compound  space group  system  theory  ΔE_ads of undissociated N2 at the RPBE level [eV]
YCo3B2  P6/mmm  (10-11) surface  RPBE  -0.92